First-principles data

YbAuSb [P63mc]
functional: DFT (r2SCAN)
permittivity at 633 nm (ε1): 15
permittivity at 633 nm (ε2): 14

TaRu3 [I4/mmm]
functional: DFT (r2SCAN)
permittivity at 633 nm (ε1): -4.3
permittivity at 633 nm (ε2): 32

CaYNi2Al4 [Amm2]
functional: DFT (r2SCAN)
permittivity at 633 nm (ε1): 0.43
permittivity at 633 nm (ε2): 16

Ni5Zn4Ga [P4/mmm]
functional: DFT (r2SCAN)
permittivity at 633 nm (ε1): -8.1
permittivity at 633 nm (ε2): 14

Pd5CuAs [P4/mmm]
functional: DFT (r2SCAN)
permittivity at 633 nm (ε1): -3.3
permittivity at 633 nm (ε2): 16

Zr2IrAs [P21/m]
functional: DFT (r2SCAN)
permittivity at 633 nm (ε1): 8.5
permittivity at 633 nm (ε2): 18

BaHfSb2 [R-3m]
functional: r2SCAN+rVV10
permittivity at 633 nm (ε1): 2.5
permittivity at 633 nm (ε2): 11

Mg2RhPt3Si4 [P-4m2]
functional: DFT (r2SCAN)
permittivity at 633 nm (ε1): -5.2
permittivity at 633 nm (ε2): 20

Ca5Au4 [P21/c]
functional: DFT (r2SCAN)
permittivity at 633 nm (ε1): -12
permittivity at 633 nm (ε2): 10

EuPdP [P63/mmc]
functional: DFT (r2SCAN)
permittivity at 633 nm (ε1): 1.5
permittivity at 633 nm (ε2): 10

YbPtGe2 [Immm]
functional: DFT (r2SCAN)
permittivity at 633 nm (ε1): 1.1
permittivity at 633 nm (ε2): 17

Te3Se [Cmmm]
functional: r2SCAN+rVV10
permittivity at 633 nm (ε1): -33
permittivity at 633 nm (ε2): 4.0

CaCu5-type SrPt5
functional: DFT (r2SCAN)
permittivity at 633 nm (ε1): -7.9
permittivity at 633 nm (ε2): 20

CsCl-type AgZn
functional: DFT (r2SCAN)
permittivity at 633 nm (ε1): -12
permittivity at 633 nm (ε2): 2.8

CrMnIrAl [F-43m]
functional: DFT (r2SCAN)
permittivity at 633 nm (ε1): 8.6
permittivity at 633 nm (ε2): 25

Ti2CuAu [P4mm]
functional: DFT (r2SCAN)
permittivity at 633 nm (ε1): 4.5
permittivity at 633 nm (ε2): 33

L10 PdPt
functional: DFT (r2SCAN)
permittivity at 633 nm (ε1): -24
permittivity at 633 nm (ε2): 21

strontium boride [Pm-3m]
functional: DFT (r2SCAN)
permittivity at 633 nm (ε1): 11
permittivity at 633 nm (ε2): 0.17

MoFePt2 [I4/mmm]
functional: DFT (r2SCAN)
permittivity at 633 nm (ε1): 5.6
permittivity at 633 nm (ε2): 33

Ti6In2C [Fm-3m]
functional: DFT (r2SCAN)
permittivity at 633 nm (ε1): 5.6
permittivity at 633 nm (ε2): 25

ScTi3Sn2N2 [P3m1]
functional: DFT (r2SCAN)
permittivity at 633 nm (ε1): 0.57
permittivity at 633 nm (ε2): 19

BaCuGa3 [Cmcm]
functional: DFT (r2SCAN)
permittivity at 633 nm (ε1): -6.7
permittivity at 633 nm (ε2): 15

Sc5MgP6 [C2/m]
functional: DFT (r2SCAN)
permittivity at 633 nm (ε1): 5.5
permittivity at 633 nm (ε2): 11

Zr4CuGe [I422]
functional: DFT (r2SCAN)
permittivity at 633 nm (ε1): -2.8
permittivity at 633 nm (ε2): 16

TiCrGe [I4/mmm]
functional: DFT (r2SCAN)
permittivity at 633 nm (ε1): -1.2
permittivity at 633 nm (ε2): 23

BaPd12Si6 [R-3m]
functional: DFT (r2SCAN)
permittivity at 633 nm (ε1): 1.4
permittivity at 633 nm (ε2): 15

Ca7Si3N2 [P2/m]
functional: DFT (r2SCAN)
permittivity at 633 nm (ε1): 9.5
permittivity at 633 nm (ε2): 5.7

Sr2PtGa3 [P-6m2]
functional: DFT (r2SCAN)
permittivity at 633 nm (ε1): 3.1
permittivity at 633 nm (ε2): 16

Y4BiN3 [P63/mmc]
functional: DFT (r2SCAN)
permittivity at 633 nm (ε1): -3.8
permittivity at 633 nm (ε2): 4.4

YSc2Ga4 [Immm]
functional: DFT (r2SCAN)
permittivity at 633 nm (ε1): -3.2
permittivity at 633 nm (ε2): 16

Y2SeBr2 [R-3m]
functional: r2SCAN+rVV10
permittivity at 633 nm (ε1): 5.9
permittivity at 633 nm (ε2): 5.4

W2MoB [Cmcm]
functional: DFT (r2SCAN)
permittivity at 633 nm (ε1): 4.4
permittivity at 633 nm (ε2): 29